Simulation summary

DFT-r2SCAN gives Pd4Pt4Si3Ge in I4mm, No. 107 a cell volume V of 366.5 Å³, a number of formula units Z of 2 and a volume per atom of 15.27 Å³.